Calculated properties

Crystal & Symmetry & Method & Remark & Result \\
\hline
ZnSb$_{2}$Te$_{4}$ & No. 166 & r2SCAN+D4 & - & unit cell volume (hexagonal axes, Z = 3) 635.5 Å³ \\
NaSrHf7O16 & P1 & PBE0 & - & unit cell volume (25 atoms) 312.5 Å³ \\
MgHg$_{2}$S$_{3}$ & No. 9 & r²SCAN & - & unit cell volume 595.5 Å³; number of formula units Z 4; volume per atom 24.81 Å³ \\
La3ScSb3 & I4/mmm & r2SCAN+rVV10 & - & unit cell volume 909.4 Å³; number of formula units Z 4 \\
Zn$_{2}$STe & No. 160 & Stillinger-Weber (force field) & - & unit cell volume (hexagonal axes) 291.3 Å³; number of formula units Z 3; volume per atom 24.28 Å³ \\
Al$_{3}$Bi$_{2}$SbO$_{6}$ & No. 12 & PBEsol & - & unit cell volume (Z = 2) 320.4 Å³ \\
LaMnSi & No. 129 & r²SCAN & doubtful: it relaxed to a cell whose proportions differ from the given one's by over 8% & unit cell volume (Z = 2) 133.6 Å³ \\
Mg$_{2}$PCl & No. 187 & PBEsol & - & unit cell volume (4 atoms) 89.79 Å³ \\
MgZr$_{2}$Rh$_{2}$ & No. 71 & r²SCAN & - & unit cell volume (10 atoms) 183.6 Å³ \\
KNaN2Cl & C2/m & r²SCAN & - & unit cell volume (20 atoms) 399.7 Å³; volume per atom 19.98 Å³ \\
MgYZr2C & P4/mmm & LDA & - & unit cell volume (Z = 1) 99.84 Å³ \\
OsTl$_{2}$ & No. 139 & PBEsol & - & unit cell volume 126.9 Å³; number of atoms in the cell 6; volume per atom 21.15 Å³ \\
CoNiAl$_{2}$ & No. 123 & r²SCAN & - & unit cell volume 46.02 Å³; number of atoms in the cell 4; volume per atom 11.51 Å³ \\
YCuS$_{2}$ & No. 14 & r²SCAN & - & unit cell volume 297.3 Å³; number of atoms in the cell 16 \\
Sc$_{3}$BiN & No. 221 & r²SCAN & - & unit cell volume 90.35 Å³; number of formula units Z 1 \\
CoCu$_{2}$Al & No. 47 & r²SCAN & - & unit cell volume (Z = 1) 45.89 Å³; volume per atom 11.47 Å³ \\
Ca$_{2}$SnS$_{2}$O$_{2}$ & No. 55 & HSE06 & - & unit cell volume (14 atoms) 252.0 Å³ \\
Ag1 F6 Si1 & P$\bar{1}$, No. 2 & PBEsol & - & unit cell volume 100.2 Å³; number of atoms in the cell 8 \\
NaRaIrH$_{6}$ & No. 216 & PBEsol & - & unit cell volume (Z = 4) 491.7 Å³ \\
Pd$_{4}$GeSi$_{3}$ & No. 6 & PBE & - & unit cell volume 123.5 Å³; number of formula units Z 1 \\
pyrochlore yttrium dititanate & - & MS2 & - & unit cell volume 1027 Å³; number of atoms in the cell 88; volume per atom 11.67 Å³ \\
Zn$_{7}$S$_{3}$TeSe$_{3}$ & No. 8 & Stillinger-Weber (force field) & - & unit cell volume (28 atoms) 628.9 Å³ \\
germanium & - & r2SCAN+rVV10 & - & unit cell volume (8 atoms) 180.7 Å³ \\
La$_{5}$SnSe$_{4}$ & No. 87 & r2SCAN+rVV10 & - & unit cell volume 592.8 Å³; number of formula units Z 2 \\